Computed values

We ran r2SCAN on Bi₂TeCl (R3̄m, No. 166) (temperature: 300, doping: 20) and found that its n-type conductivity mass at room temperature and a doping level of 10²⁰ cm⁻³ is 0.24 mₑ, its n-type Nv*K* at room temperature and a carrier density of 10²⁰ cm⁻³ is 5.0, its transport effective mass of holes for p = 10²⁰ cm⁻³ at room temperature is 0.88 mₑ and its complexity factor Nv*K* at a hole doping level of 10²⁰ cm⁻³ and T = 300 K is 4.2.
When FeSi-type OsSi (P2₁3, No. 198) (temperature: 300, doping: 20) is calculated with r2SCAN, the n-type conductivity mass at room temperature and a doping level of 10²⁰ cm⁻³ is 1.74 mₑ, the n-type Nv*K* at room temperature and a carrier density of 10²⁰ cm⁻³ is 11.7, the peak thermoelectric power factor (PF) for electrons along the most favorable axis at room temperature with a constant relaxation time of 10 fs is 55.5 μW/(cm K²), the transport effective mass of holes for p = 10²⁰ cm⁻³ at room temperature is 1.09 mₑ, the complexity factor Nv*K* at a hole doping level of 10²⁰ cm⁻³ and T = 300 K is 5.8 and the peak thermoelectric power factor (PF) for holes along the most favourable axis at room temperature with a constant relaxation time of 10 fs is 24.2 μW/(cm K²).